Calculated properties

| crystal | symmetry | case | functional | remark | result | experiment |
|---|---|---|---|---|---|---|
| hexagonal CuSe | - | - | r2SCAN | - | bulk modulus 73 GPa | - |
| chalcopyrite MgSiN2 | I-42d | - | r2SCAN | - | lowest optical phonon at the zone centre (negative if imaginary) 301.4 cm⁻¹; mean electronic relative permittivity 4.156; long-wavelength refractive index (mean over directions) 2.039; birefringence (extraordinary less ordinary index) 0.065 | - |
| GaSbO3 | Cc | - | HSE06 | - | calculated least direct gap 3.46 eV; calculated band gap with spin-orbit coupling 3.39 eV; calculated least direct gap with spin-orbit coupling 3.44 eV | - |
| KZrVF7 | Pnna | - | HSE06 | - | calculated least direct gap 3.43 eV | - |
| CoCuTi2 | Imm2 | - | HSE06 | - | lowest optical phonon at the zone centre (negative if imaginary) 91.66 cm⁻¹ | - |
| ThWO4(TeO3) | P2_1/c | - | r2SCAN | - | energy above hull 0.0 meV/atom; cohesive energy 6.13 eV/atom; density 8.01 g/cm³; formation energy with spin-orbit coupling -2.515 eV/atom | - |
| Ta4MoC4 | P3m1 | - | r2SCAN | - | shear modulus 172 GPa; Young's modulus 436 GPa | - |
| CoPt7 | Fm-3m | biaxially strained by +2% in the (001) plane | LDA | doubtful | net magnetic moment 0.4 μB/atom | - |
| Ni(001) on top of LiAlO2(100) (γ-LiAlO2 type) | - | - | r2SCAN+rVV10 | this method failed a lab check: a work of adhesion's change between two substrates | contact angle 130 degrees | - |
| hexagonal MoSe2(0001) covered by hexagonal Na3P(0001) | - | - | r2SCAN+rVV10 | - | work of separation 0.393 J/m²; shortest distance across 2.98 Å; interface dipole -1.53 eV | - |
| NaAg3ZrTe4 | P-43m | - | r2SCAN+rVV10 | - | distance to the next valence band 0.00 eV | - |
| Zn8S7Se | P3m1 | - | AM05 | - | volume 20 Å³/atom | - |
| CsBaHgBr5 | C2/c | - | r2SCAN+rVV10 | - | electrons per atom (filled shells, Cs 5p) 6.0; band centre from the valence band top (filled shells, Cs 5p) -6.33 eV; electrons per atom (filled shells, Ba 5p) 6.0; band centre from the valence band top (filled shells, Ba 5p) -11.00 eV; electrons per atom (filled shells, Hg 5d) 10; band centre from the valence band top (filled shells, Hg 5d) -5.23 eV | - |
| K2W2O7 | P2_1/c | - | r2SCAN | - | formation energy -2.4 eV/atom | - |
| (301)-oriented Y3Te2 surface | Pnma | - | r2SCAN | - | surface energy 0.8 J/m2 | - |
| amorphous Si90Mg10 oxynitride with 16% N | - | - | r2SCAN+rVV10 | a learned potential made the glass | Cahill-Pohl minimum thermal conductivity at 300 K 1.2 W/(m K); Cahill-Pohl minimum thermal conductivity at high temperature 1.5 W/(m K); longitudinal speed of sound 6.91 km/s; transverse speed of sound 4.07 km/s | - |
| Sr6YAl(BO3)6 | R-3 | Zr on Y's site | r2SCAN with HSE06 band edges | - | unpaired electrons (charge +1) 0.00; unpaired electrons (charge 0) 1; unpaired electrons (charge -1) 0.00; unpaired electrons (charge -2) 1; unpaired electrons (charge -3) 0.00 | - |
| K2UI2Cl4 | C2/m | - | HSE06 | - | sizes of the largest moments within atomic spheres (U) 1.87 μB | - |
| Sc6BiP4 | Cmcm | - | r2SCAN | - | absorption of a small sphere in water (400 to 700 nm) 13 μm²/μm³; absorption of a small sphere in water (700 to 1350 nm) 6.7 μm²/μm³ | - |
| C26H28CdN4O8 | P-1 | - | r2SCAN+rVV10 | - | mean electron effective mass 24.00 m_e | - |
| YHg2 | P6/mmm | - | r2SCAN | - | wavelength (dip in reflectance) 460 nm; reflectance (dip in reflectance) 44 % | - |
| (110)-oriented ZnFeAlO4 surface | Imma | half a layer of Zn termination above FeAlO4, from the bulk band edges | HSE06 | - | surface electron affinity 3.5 eV | - |
| Na4NiRhO6 | C2 | - | r2SCAN+U | - | field gradient Vzz (Ni) 0.77 ×10²¹ V/m²; field gradient's asymmetry (Ni) 0.95; quadrupole coupling size (Ni) 3.00 MHz; highest NQR line (Ni) 1.71 MHz; field gradient Vzz (Rh) 7.64 ×10²¹ V/m²; field gradient's asymmetry (Rh) 0.15 | - |
| cubic perovskite NaTaO3 | - | - | HSE06 | - | calculated smallest direct gap 4.483 eV; shear modulus (Hill average) 124.7 GPa; Young's modulus (Hill average) 314.4 GPa; elastic constant C11 495.3 GPa; elastic constant C12 80.80 GPa; elastic constant C44 87.65 GPa | NaTaO3 (orthorhombic perovskite, Pnma): band gap 4.0 eV |
| (100)-oriented Zr5MnSb2 surface | I4/mcm | - | r2SCAN | - | work function 3.9 eV | - |
| AgCd2InSe4 | I-42m | Ag vacancy | DD-RSH-CAM | further charges may be stable | transition level above valence band (+1/-1) 0.25 eV; transition level below conduction band (+1/-1) 1.39 eV | - |
| BaB4Se7 | Pmn2_1 | - | r2SCAN with spin–orbit coupling | - | valence spin splitting 0.00 meV; valence spin splitting coefficient α 0.06 eV Å; conduction spin splitting 7 meV | - |
| shandite-type Co3InSnS2 | - | free carriers (electrons) | HSE06 with spin–orbit coupling | - | Seebeck coefficient at 600 K (doping 1e+18 per cm³) -117 μV/K; Seebeck coefficient at 600 K (doping 1e+19 per cm³) -596 μV/K; Seebeck coefficient at 600 K (doping 1e+20 per cm³) -416 μV/K; Seebeck coefficient at 600 K (doping 1e+21 per cm³) -222 μV/K | - |
| La5Ga3 | I4/mcm | - | r2SCAN | - | net magnetic moment 0.2 μB/atom | - |
| Zn3BeO4 | Pmn2_1 | - | r2SCAN | - | formation energy -1.9 eV/atom | - |
| LiRaSb | P6_3/mmc | - | r2SCAN+rVV10 | - | energy above hull 0.0 meV/atom; cohesive energy 3.08 eV/atom; density 5.79 g/cm³; formation energy with spin-orbit coupling -1.057 eV/atom | - |
| CsBaIrH6 | F-43m | - | r2SCAN | - | lattice constant a 8.378 Å | - |